Calculated properties

Formula, Space group, Theory, Mean Lu-site bond distance (CN = 6) [angstrom]
LuN3W, "P2_1/m, #11", DFT (PBEsol), 2.305